Computed values

BaNd2ZnO5 (I4/mcm)
functional: r²SCAN
cell volume (Z = 4): 530.3 Å³
volume per atom: 14.73 Å³

monoclinic BaZnPO<sub>4</sub>F (P2<sub>1</sub>/c)
functional: GGA-PBEsol
cell volume: 473.9 Å³
number of formula units Z: 4